Simulation summary

Mo9Si (P21/c) | r²SCAN | E$_{form}$: -0.06 eV atom⁻¹
HfRuZn11 (C2/m) | r²SCAN | density of states at the Fermi energy: 0.37 per eV per atom